DFT results

Crystal & Symmetry & Method & Result \\
\hline
ScCoH$_{6}$ & No. 166 & r2SCAN & unit cell volume (hexagonal axes, Z = 3) 159.8 Å³; volume per atom 6.660 Å³ \\
B2 cobalt monoaluminide & No. 221 & HSE06 & unit cell volume (Z = 1) 22.16 Å³ \\
LaZr$_{3}$Si$_{4}$ & No. 6 & PET-MAD-S 1.6 (machine-learned potential) & unit cell volume (Z = 1) 156.0 Å³ \\
CoAl$_{2}$ & No. 225 & r2SCAN & unit cell volume (12 atoms) 177.2 Å³; volume per atom 14.77 Å³ \\
B$_{2}$AlSb$_{3}$ & No. 44 & r2SCAN & unit cell volume (Z = 2) 259.7 Å³ \\
Ti$_{4}$VGe$_{3}$ & No. 140 & r2SCAN & unit cell volume 493.1 Å³; number of atoms in the cell 32 \\
Cu$_{4}$O & No. 67 & r2SCAN & unit cell volume (Z = 32) 1946 Å³ \\
Ag$_{2}$Mg$_{2}$SiO$_{5}$ & No. 72 & r2SCAN & unit cell volume (80 atoms) 1048 Å³ \\